First-principles data

We ran r2SCAN on LuCo2Ge2 (I4/mmm) and found that its shear modulus is 80.7 GPa, its Young's modulus is 197 GPa, its Poisson ratio (ν) is 0.22, its crystallographic density D$_x$ is 9.61 g/cc, its bulk modulus under hydrostatic loading is 118 GPa and its A$_U$ is 0.08.

When Nb$_2$CsS$_4$ (Pnnm) is calculated with r2SCAN+rVV10, the shear modulus is 28 GPa and the Young's modulus is 73 GPa.

We ran r2SCAN on MoMg$_3$O$_6$ (R$\bar{3}$) and found that its shear modulus is 72 GPa and its Young's modulus is 185 GPa.

When Al$_{15}$BeFe$_4$Nb$_4$ (P$\bar{4}$m2) is calculated with r2SCAN, the shear modulus is 101 GPa and the Young's modulus is 243 GPa.

When Ga$_3$NiZr$_4$ (Pmm2) is calculated with r2SCAN, the shear modulus is 61.5 GPa, the Young's modulus is 159 GPa, the Poisson ratio (ν) is 0.29, the crystallographic density D$_x$ is 7.04 g/cc, the bulk modulus under hydrostatic loading is 127 GPa and the A$_U$ is 1.6.

When W$_2$RbO$_6$ (Fd$\bar{3}$m) is calculated with PBEsol, the shear modulus is 86 GPa and the Young's modulus is 209 GPa.

When AgPdCa$_4$ (P4/mcc) is calculated with r2SCAN, the shear modulus is 14.7 GPa, the Young's modulus is 38.5 GPa, the Poisson ratio (ν) is 0.31, the crystallographic density D$_x$ is 3.53 g/cc, the bulk modulus under hydrostatic loading is 33.3 GPa and the A$_U$ is 0.47.

We ran r2SCAN+U+rVV10 on Mn$_3$Rb$_4$Cl$_{10}$ (I4/mmm) and found that its shear modulus is 14.2 GPa, its Young's modulus is 36.9 GPa, its Poisson ratio (ν) is 0.30, its crystallographic density D$_x$ is 3.13 g/cc, its bulk modulus under hydrostatic loading is 30.9 GPa and its A$_U$ is 0.67.

We ran r2SCAN on TiPb$_3$O$_5$ (P2$_1$) and found that its shear modulus is 22 GPa and its Young's modulus is 52 GPa.

When Au$_2$Cu$_3$K (P6/mmm) is calculated with r2SCAN, the shear modulus is 36 GPa and the Young's modulus is 94 GPa.

When AuMg$_5$Y$_6$ (Cmmm) is calculated with r2SCAN, the shear modulus is 28.1 GPa, the Young's modulus is 70.7 GPa, the Poisson ratio (ν) is 0.26, the crystallographic density D$_x$ is 4.41 g/cc, the bulk modulus under hydrostatic loading is 48.8 GPa and the A$_U$ is 1.5.

We ran r2SCAN+U on Na$_4$MgFe$_3$P$_4$O$_{16}$ (P$\bar{1}$) and found that its shear modulus is 48 GPa and its Young's modulus is 124 GPa.

When Pt$_3$CoY$_2$Ge$_4$ (P$\bar{4}$m2) is calculated with r2SCAN, the shear modulus is 38.3 GPa, the Young's modulus is 105 GPa, the Poisson ratio (ν) is 0.37, the crystallographic density D$_x$ is 10.3 g/cc, the bulk modulus under hydrostatic loading is 138 GPa and the A$_U$ is 0.61.

When UH4C8O6 (No. 2) is calculated with r2SCAN+rVV10, the shear modulus is 11.9 GPa, the Young's modulus is 31.0 GPa, the Poisson ratio (ν) is 0.31, the crystallographic density D$_x$ is 3.31 g/cc, the bulk modulus under hydrostatic loading is 16.2 GPa and the A$_U$ is 16.

When Sn$_2$Te$_3$ (Pnma) is calculated with r2SCAN+rVV10, the shear modulus is 13.9 GPa, the Young's modulus is 34.2 GPa, the Poisson ratio (ν) is 0.23, the crystallographic density D$_x$ is 6.15 g/cc, the bulk modulus under hydrostatic loading is 18.4 GPa and the A$_U$ is 1.1.

We ran r2SCAN on ZnRh$_4$Si$_2$ (C2/m) and found that its shear modulus is 30 GPa and its Young's modulus is 84 GPa.